Simulation summary

Task: estimate the DFT (PBEsol) result for Heusler Co₂MnSi.
Answer: current-weighted electron mean free path at room temperature 13 nm and conductivity spin polarization (σ_maj − σ_min)/(σ_maj + σ_min) 100 %

Q: What does optB86b-vdW give for Al4 As3 N1 (Amm2) (+0.5% (001) biaxial strain) (remark: doubtful: the average over energy may be far from the value at the Fermi level itself, and can even change the other way)?
A: The DOS near EF (about ±0.2 eV) is 0.111 states/eV per atom.

Task: estimate the r2SCAN meta-GGA result for beta-Li2TiO3 (C2/c).
Answer: optical dielectric constant 4.38, ionic dielectric constant ε_ion 26.1, refractive index 2.09, birefringence Δn 0.326, electronic zero-frequency reflectivity R(0) 0.125 and electronic polarizability αe 6.67 Å³ per formula unit

Q: What does HSE03 give for a Ni_B[0] center in Al1 B1 Ni3 Y1 (P6/mmm) (supercell of 36 atoms)?
A: The DOS near EF (about ±0.4 eV) is 0.425 states/eV per atom.